HSE06+D3 gives ZrS2I2 [C2/m] a volume of the unit cell (20 atoms) of 647.0 Å³.
r2SCAN gives Lu3YO6 [Ia-3] a volume of the unit cell of 1131 Å³ and a number of formula units Z of 8.
r2SCAN gives Ca2Rh3 [Cmce] a volume of the unit cell (20 atoms) of 406.2 Å³.
PBE gives Si8GeC5Sn2 [Cm] a volume of the unit cell (Z = 2) of 501.2 Å³.
r2SCAN gives ScGaTi2Ta2O12 [Cmm2] a volume of the unit cell (Z = 2) of 396.4 Å³.
r2SCAN gives NaCaY2F9 [P6_3] a volume of the unit cell of 325.0 Å³ and a number of atoms in the cell of 26.
PBEsol gives Be2Zn3S3Te2 [R3m] a volume of the unit cell (hexagonal axes, 30 atoms) of 611.2 Å³ and a volume per atom of 20.37 Å³.
vdW-DF-cx predicts that InZnF3 [Pm-3m] has a volume of the unit cell (5 atoms) of 69.85 Å³.
r2SCAN gives CdZn3Al8S16 [R3m] a volume of the unit cell (hexagonal axes, 84 atoms) of 1541 Å³.
rev-vdW-DF2 gives Sb16TeSe5 [P2/m] a volume of the unit cell of 653.0 Å³ and a number of formula units Z of 1.
MACE-MPA-0 (machine-learned potential) gives Pb4SnTe5 [R-3m] a volume of the unit cell (hexagonal axes, 30 atoms) of 1047 Å³.
PBEsol predicts that Ca2ScO3Cl [P4/nmm] has a volume of the unit cell of 210.8 Å³ and a number of formula units Z of 2.
r2SCAN gives BaAu5Si2 [Pnma] a volume of the unit cell (Z = 4) of 670.4 Å³.
r²SCAN+rVV10 gives Ti2O3(TeO3) [P2_1/c] a volume of the unit cell of 433.4 Å³ and a number of atoms in the cell of 36.
r²SCAN+D3(BJ) gives AuCl3 [P21/c] a volume of the unit cell (Z = 4) of 414.8 Å³.
HSE03 gives V2MoCr [Immm] a volume of the unit cell (8 atoms) of 104.3 Å³ and a volume per atom of 13.04 Å³.
PBEsol gives Zr6Cr3Ir2Pt [Cmmm] a volume of the unit cell of 407.3 Å³, a number of atoms in the cell of 24 and a volume per atom of 16.97 Å³.
r2SCAN predicts that KPt5(CN)11 [P1] has a volume of the unit cell (28 atoms) of 516.6 Å³.
r2SCAN gives YF3 [Pm-3m] a volume of the unit cell of 82.18 Å³ and a number of formula units Z of 1.
PBEsol predicts that KBiTi2O6 [P4mm] has a volume of the unit cell (10 atoms) of 123.9 Å³ and a volume per atom of 12.39 Å³.
HSE06 gives Pb2CdS3 [Immm] a volume of the unit cell (12 atoms) of 293.8 Å³ and a volume per atom of 24.48 Å³.
PBEsol+D3 predicts that rock-salt InN [Fm-3m] has a volume of the unit cell (8 atoms) of 98.48 Å³.
PET-MAD-S 1.6 (machine-learned potential) predicts that GaNbCGe [R3m] (remark: doubtful: it relaxed to a cell whose proportions differ from the given one's by over 8%) has a volume of the unit cell (hexagonal axes, Z = 3) of 210.9 Å³.
r²SCAN+U predicts that NiMoO3F [Cc] has a volume of the unit cell of 265.4 Å³ and a number of atoms in the cell of 24.
r2SCAN predicts that SrZr2VN5 [Pnma] has a volume of the unit cell of 443.5 Å³ and a number of atoms in the cell of 36.
HSE06+D3 gives WICl2 [Amm2] a volume of the unit cell of 441.6 Å³, a number of atoms in the cell of 16 and a volume per atom of 27.60 Å³.
r²SCAN+rVV10 gives half-Heusler LiInGe [F-43m] a volume of the unit cell (12 atoms) of 249.1 Å³.
MACE-MPA-0 (machine-learned potential) gives TaNi3AlGa [Pmma] a volume of the unit cell of 154.5 Å³ and a number of formula units Z of 2.
rev-vdW-DF2 predicts that Sb7(PF6)F34 [P-1] has a volume of the unit cell of 700.8 Å³ and a number of formula units Z of 1.
PET-MAD-S 1.6 (machine-learned potential) gives Pb2O3 [P2_1/c] a volume of the unit cell (Z = 4) of 313.3 Å³.
rigid-ion Morse (force field) predicts that Mg4SnSiO8 [F-43m] has a volume of the unit cell of 603.1 Å³ and a number of atoms in the cell of 56.
SCAN predicts that SrCd [Pm-3m] has a volume of the unit cell (Z = 1) of 64.57 Å³.